DFT results

cubic dicalcium silicide
functional: PET-MAD-S 1.6 (machine-learned potential)
volume of the unit cell (12 atoms): 366.0 Å³

full-Heusler NbNi₂Ga
functional: GGA-PBEsol
unit-cell volume: 206.1 Å³
number of atoms in the cell: 16

gallium(III) nitride [P6₃/mmc]
functional: rev-vdW-DF2
volume of the conventional unit cell (Z = 2): 63.27 Å³
volume per atom: 15.82 Å³

Lu₄O [Pm3̄m]
functional: GGA-PBEsol
cell volume: 105.2 Å³
number of formula units Z: 1

GaAl4P5 [R3m]
functional: GGA-PBEsol
volume of the unit cell (hexagonal axes): 612.0 Å³
number of formula units Z: 3

LaCuSe₂ [R3̄m]
functional: rev-vdW-DF2
unit cell volume (hexagonal axes, Z = 3): 405.2 Å³

Sc₃Pd₂Ga [P4/mmm]
functional: PET-OMat-S (machine-learned potential)
unit cell volume: 111.0 Å³
number of formula units Z: 1

Hf3Pt15Sn2 [P4/mmm]
functional: GGA-PBE
volume of the conventional unit cell (Z = 1): 331.4 Å³
volume per atom: 16.57 Å³

AlZrCN [R3m]
functional: MACE-MPA-0 (machine-learned potential)
cell volume V (hexagonal axes, 12 atoms): 133.5 Å³
volume per atom: 11.12 Å³

hexagonal zinc(II) selenide
functional: PBE+D3(BJ)
unit cell volume (4 atoms): 90.76 Å³

PtPdCdIn [Pmmm]
functional: optPBE-vdW
volume of the conventional unit cell (Z = 1): 72.24 Å³

Cd₃Hg₂S₂Te₃ [Cm]
functional: DFT-LDA
conventional cell volume: 583.0 Å³
number of atoms in the cell: 20